DFT results

r2SCAN gives CaZnIn₄ (space group Cmcm) a crystal binding energy relative to isolated atoms of 2.46 eV atom⁻¹, a density of states at the Fermi level of 0.36 per eV per atom, an unrenormalized Sommerfeld coefficient γ_0 of 5.10 mJ/(mol K²) and a volumetric mass density of 6.37 g/cc.